First-principles data

r²SCAN run on EuHgPb (space group P63mc) finished: per-atom electron population of the occupied Pb(6s) states = 1.6, barycentre of the filled part of the Pb 6s band referenced to the Fermi energy = -9.09 eV, per-atom electron population of the occupied Pb(6p) states = 3.1, barycentre of the filled part of the Pb 6p band referenced to the Fermi energy = -2.37 eV
r²SCAN+rVV10 run on PbRb2Cl2F4 (space group No. 139) finished: per-atom electron population of the occupied Cl(3p) states = 5.5, occupied Cl 3p band centre relative to the VBM = -0.31 eV, per-atom electron population of the occupied F(2p) states = 5.6, occupied F 2p band centre relative to the VBM = -1.53 eV
r²SCAN run on CrAg2BaS4 (space group No. 121) finished: per-atom electron population of the occupied S(3p) states = 4.9, occupied S 3p band centre relative to the VBM = -3.39 eV
r²SCAN run on Ir2La2AsPO2 (space group No. 99) finished: per-atom electron population of the occupied La(5d) states = 1.4, barycentre of the filled part of the La 5d band referenced to the Fermi energy = -4.58 eV, per-atom electron population of the occupied La(4f) states = 0.2, barycentre of the filled part of the La 4f band referenced to the Fermi energy = -3.60 eV, per-atom electron population of the occupied Ir(5d) states = 7.8, barycentre of the filled part of the Ir 5d band referenced to the Fermi energy = -4.04 eV